Simulation summary

According to r²SCAN, Zr<sub>2</sub>Nb<sub>6</sub>Fe<sub>11</sub> (space group P-6m2) has a volume of the unit cell of 278.5 Å³ and a number of formula units Z of 1.

According to r²SCAN, Ag<sub>9</sub>Al<sub>2</sub>Sn (space group P4/mmm) has a volume of the conventional unit cell of 208.7 Å³ and a number of formula units Z of 1.